[r2SCAN+rVV10] cubic Ti2C(110)/rock-salt NaH(100) interface: shortest film–substrate distance = 1.87 Å, interfacial dipole = 1.53 eV
[r2SCAN+rVV10] cubic TiW(100) [bcc (100)]/tetragonal KAlF4(001) interface: shortest film–substrate distance = 3.26 Å, interfacial dipole = 1.17 eV